DFT results

HSE06 hybrid DFT run on Li₈N₂Te (space group I4₁md, No. 109), vanadium dopant on a Li site, site 8b at 0 0.15 0.18 finished: trap level Et − Ev (4+/3+) = 0.39 eV, trap depth Ec − Et (4+/3+) = 2.99 eV, trap level Et − Ev (3+/2+) = 0.99 eV, trap depth Ec − Et (3+/2+) = 2.39 eV, trap level Et − Ev (2+/+) = 1.93 eV, trap depth Ec − Et (2+/+) = 1.46 eV
HSE06 hybrid DFT run on tetragonal ErLiO₂ finished: density ρ = 6.95 g/cm³
GGA-PBEsol run on KAuCdSe2 (space group P-1), neutral Se vacancy, 30-atom cell, from the pure elements finished: formation energy E_f = 1.8 eV
PBEsol+SOC run on Al₅Au₂Sr (space group Immm, No. 71) finished: superconducting gap parameter Δ = 0.019 meV, superconducting London penetration depth = 50 nm, ξ = 5800 nm, Sommerfeld constant γ including the electron-phonon factor (1 + λ) = 7.6 mJ/(K² mol of formula units), total density of states at EF (spin up + spin down) = 0.29 per eV per atom, free-carrier plasma frequency = 4.6 eV
r2SCAN+rVV10 run on ZnSnF₆ (01-12) covered by SiC (110) [F-43m] finished: work of separation per unit area = 1.90 J/m2, closest atomic contact across the interface = 1.64 Å, interfacial dipole shift = -0.15 eV
GGA-PBEsol run on Ag2ZnAlTe4 (space group I-4), Ge substituting for Al, 1 in 4 finished: density of electronic states g(E) within roughly 0.4 eV on either side of the Fermi level = 0.441 states/eV per atom
r2SCAN meta-GGA run on SnAu₂Ag₃ (space group R32, No. 155), (0001) slab finished: E_surf = 0.8 J/m2
r2SCAN+rVV10 run on PbS2 (space group I4/mcm) finished: density ρ = 6.42 g/cm³, formation energy with respect to competing phases = 27 meV atom⁻¹, E_coh = 3.51 eV atom⁻¹
r2SCAN meta-GGA run on GaCu₃Se₄ (space group I-42m, No. 121) finished: bare conduction-electron plasma energy Ep = 3.65 eV, energy of the lowest-lying plasmon = 1.91 eV, energy width of the transparent range above the plasmon = 0.41 eV, solar absorptance of an opaque sample = 52 %, daylight transmittance of a 10 nm film = 89 %, hyperbolic bandwidth = 0.00 eV
r2SCAN meta-GGA run on Ru₂TiSb (space group P4/mmm, No. 123) finished: formation energy from the elements = -0.4 eV atom⁻¹
BEEF-vdW run on SnAuNi₂ (space group Fm-3m, No. 225) finished: density of electronic states g(E) within roughly 0.2 eV on either side of the Fermi level = 0.564 states/eV per atom, average vF = 6.339 10⁵ m/s, polycrystalline shear modulus in the Voigt-Reuss-Hill approximation = 26.02 GPa, Young's modulus E in the Hill approximation = 73.32 GPa, elastic constant C11 = 142.5 GPa, elastic constant C12 = 129.8 GPa
r2SCAN meta-GGA run on CrFe2Ir9 (space group P4/mmm) finished: G-modulus = 179 GPa, E = 448 GPa, Poisson coefficient = 0.26, density ρ = 19 g/cm³, bulk modulus B = 305 GPa, A^U = 0.45